Calculated properties

At the PET-OMat-S (machine-learned potential) level, In1 Mo1 (space group Pm-3m, No. 221) shows a cell volume V of 36.34 Å³ and a number of formula units Z of 1.

According to PBEsol, Ge2 Pd1 (space group Cmce, No. 64) has a cell volume V (24 atoms) of 410.2 Å³ and a volume per atom of 17.09 Å³.

According to r2SCAN, Au2 B1 Pd6 (space group Fm-3m, No. 225) has a cell volume V of 531.7 Å³, a number of atoms in the cell of 36 and a volume per atom of 14.77 Å³.

According to r2SCAN, Tl1 Zr1 (space group Cmcm, No. 63) has a cell volume V of 187.2 Å³ and a number of atoms in the cell of 8.

According to SevenNet-l3i5 (machine-learned potential), α-cristobalite GeO2 (space group P4_12_12, No. 92) has a cell volume V of 189.7 Å³ and a number of atoms in the cell of 12.

According to r2SCAN+rVV10, Cu1 F4 K2 (space group Cmce, No. 64) has a cell volume V of 422.8 Å³ and a number of formula units Z of 4.

At the r2SCAN level, Al4 As4 Cd1 S1 (space group Cm, No. 8) shows a cell volume V (Z = 2) of 465.2 Å³ and a volume per atom of 23.26 Å³.

According to r2SCAN, HfZrW2Ge2 (space group I4mm) has a cell volume V of 211.6 Å³ and a number of atoms in the cell of 12.

At the rigid-ion Morse (force field) level, post-perovskite MgGeO3 (space group Cmcm) shows a cell volume V of 187.9 Å³ and a number of atoms in the cell of 20.

At the r2SCAN level, Ag2 Ca1 Si2 (space group P4/nmm, No. 129) shows a cell volume V (Z = 2) of 192.9 Å³.

At the r2SCAN+rVV10 level, Cl2 Co1 (space group C2/m, No. 12) shows a cell volume V (Z = 2) of 123.3 Å³.

According to r2SCAN, Ga1 Ge2 Mg6 (space group P-62m, No. 189) has a cell volume V (9 atoms) of 179.5 Å³.

At the HSEsol level, chalcopyrite LiInTe2 (space group I-42d) shows a cell volume V of 514.2 Å³ and a number of formula units Z of 4.

At the PET-OMat-S (machine-learned potential) level, Al1 Fe2 Pd8 (space group C2/m, No. 12) shows a cell volume V of 323.9 Å³ and a number of formula units Z of 2.

According to SevenNet-0 (machine-learned potential), Ge1 Mg4 O8 Sn1 (space group P3m1, No. 156) has a cell volume V of 167.9 Å³, a number of formula units Z of 1 and a volume per atom of 11.99 Å³.

At the r2SCAN+D3(BJ)-ATM level, Au4 Ca1 Sr1 Y2 Zn4 (space group C2/m, No. 12) shows a cell volume V of 525.0 Å³, a number of formula units Z of 2 and a volume per atom of 21.88 Å³.

At the r2SCAN+rVV10 level, Cr3 Sn1 (space group Pm-3n, No. 223) shows a cell volume V of 106.7 Å³, a number of formula units Z of 2 and a volume per atom of 13.34 Å³.

At the r2SCAN level, C1 Na5 Ni1 O5 (space group Pmm2, No. 25) shows a cell volume V (12 atoms) of 176.4 Å³.

At the HSE06+D3 level, C6H6Se4 (space group P2_1, No. 4) shows a cell volume V of 475.5 Å³, a number of atoms in the cell of 32 and a volume per atom of 14.86 Å³.

According to revPBE, orthorhombic Sb2Se3 (remark: it relaxed far from the starting structure) has a cell volume V of 822.0 Å³ and a number of atoms in the cell of 20.

At the PBE+U level, As2 Ba1 O8 V2 (space group R-3, No. 148) shows a cell volume V (hexagonal axes, 39 atoms) of 549.5 Å³.

At the r2SCAN+rVV10 level, In4 La1 (space group Cmmm, No. 65) shows a cell volume V of 528.6 Å³ and a number of atoms in the cell of 20.

According to r2SCAN, C1 Hf2 N3 Ti2 (space group P3m1, No. 156) has a cell volume V (8 atoms) of 86.40 Å³.

According to PBE, Nb6AlIn (space group Pm-3) has a cell volume V of 145.0 Å³ and a number of formula units Z of 1.

At the LAK level, Zn (space group Fm-3m, No. 225) shows a cell volume V (4 atoms) of 61.27 Å³ and a volume per atom of 15.32 Å³.

At the EAM (force field) level, MoW (space group P4/nmm) shows a cell volume V of 63.29 Å³ and a number of formula units Z of 2.

At the PBEsol level, Co1 Ge1 (space group Pm-3m, No. 221) shows a cell volume V (2 atoms) of 23.92 Å³.

At the PBE level, Au3 Ga1 (space group Pm-3m, No. 221) shows a cell volume V (4 atoms) of 70.69 Å³.

At the r2SCAN level, Cs2Cu2TiSe4 (space group P42/mcm) shows a cell volume V (Z = 2) of 497.3 Å³ and a volume per atom of 27.63 Å³.

According to PET-MAD-S 1.6 (machine-learned potential), B2 Ir2 La1 N1 (space group Fmmm, No. 69) has a cell volume V of 307.3 Å³ and a number of formula units Z of 4.

At the PBE level, Co2 Ga1 Nb3 (space group Fd-3m, No. 227) shows a cell volume V (96 atoms) of 1439 Å³.

According to r2SCAN, C5 Mo2 Si2 Ti1 (space group P3m1, No. 156) has a cell volume V (10 atoms) of 118.1 Å³ and a volume per atom of 11.81 Å³.